Simulation summary

We ran PBEsol+DMFT on Sc4ZrFe5 [P4/mmm] (at 2 GPa) and found that its electronic heat capacity coefficient is 89.62 mJ/(mol K²).
When Ca2PdCu3As4 [P-4m2] is calculated with DFT (r2SCAN), the convex hull distance ΔE_hull is 63 meV/atom, the E_coh is 3.75 eV atom⁻¹, the total DOS at the Fermi energy is 0.37 per eV per atom, the band-structure Sommerfeld coefficient γ_band is 8.8 mJ/(mol K²) and the mass density is 6.26 g/cm³.
We ran r²SCAN+rVV10 on Ba2RhIr [R3m] and found that its convex hull distance ΔE_hull is 37 meV/atom, its E_coh is 4.67 eV atom⁻¹, its total DOS at the Fermi energy is 0.79 per eV per atom, its band-structure Sommerfeld coefficient γ_band is 7.48 mJ/(mol K²), its mass density is 6.68 g/cm³ and its ΔH_f (incl. SOC) is -0.199 eV atom⁻¹.
When YScCTe [P-6m2] is calculated with DFT (r2SCAN), the convex hull distance ΔE_hull is 65 meV/atom, the E_coh is 5.54 eV atom⁻¹, the total DOS at the Fermi energy is 0.14 per eV per atom, the band-structure Sommerfeld coefficient γ_band is 1.32 mJ/(mol K²), the mass density is 5.58 g/cm³ and the ΔH_f (incl. SOC) is -1.028 eV atom⁻¹.
When VS [P-6m2] is calculated with PBEsol+DMFT, the electronic heat capacity coefficient is 5.546 mJ/(mol K²).
When La2MgRh4Ge3 [P-4m2] is calculated with DFT (r2SCAN), the convex hull distance ΔE_hull is 2 meV/atom, the E_coh is 5.19 eV atom⁻¹, the total DOS at the Fermi energy is 0.68 per eV per atom, the band-structure Sommerfeld coefficient γ_band is 15.9 mJ/(mol K²) and the mass density is 8.21 g/cm³.
We ran DFT (r2SCAN) on RhCu3Ga3 [P6_3/m] and found that its convex hull distance ΔE_hull is 67 meV/atom, its E_coh is 3.91 eV atom⁻¹, its total DOS at the Fermi energy is 0.36 per eV per atom, its band-structure Sommerfeld coefficient γ_band is 5.95 mJ/(mol K²) and its mass density is 9.10 g/cm³.
We ran PBEsol+DMFT on CaNbB4 [P6/mmm] and found that its electronic heat capacity coefficient is 5.112 mJ/(mol K²).
When MnTiTe4 [P2/m] is calculated with r²SCAN+rVV10, the convex hull distance ΔE_hull is 32 meV/atom, the E_coh is 3.65 eV atom⁻¹, the total DOS at the Fermi energy is 0.43 per eV per atom, the band-structure Sommerfeld coefficient γ_band is 6.00 mJ/(mol K²), the mass density is 6.13 g/cm³ and the ΔH_f (incl. SOC) is -0.589 eV atom⁻¹.
When RbNbF6 [R-3] is calculated with DFT (r2SCAN), the phonon entropy at 50 K is 43.2 J/(mol K), the phonon entropy at 100 K is 102.4 J/(mol K), the phonon entropy at 200 K is 190.4 J/(mol K), the phonon entropy at 298 K is 253.6 J/(mol K), the phonon entropy at 600 K is 380.0 J/(mol K) and the phonon entropy at 1000 K is 478.4 J/(mol K).
When Y2FeCoGe4 [Amm2] is calculated with DFT (r2SCAN), the convex hull distance ΔE_hull is 78 meV/atom, the E_coh is 4.66 eV atom⁻¹, the total DOS at the Fermi energy is 0.50 per eV per atom, the band-structure Sommerfeld coefficient γ_band is 9.52 mJ/(mol K²) and the mass density is 6.74 g/cm³.
We ran DFT (r2SCAN) on V2Co [P42/mnm] and found that its convex hull distance ΔE_hull is 27 meV/atom, its E_coh is 4.82 eV atom⁻¹, its total DOS at the Fermi energy is 0.95 per eV per atom, its band-structure Sommerfeld coefficient γ_band is 6.72 mJ/(mol K²) and its mass density is 7.38 g/cm³.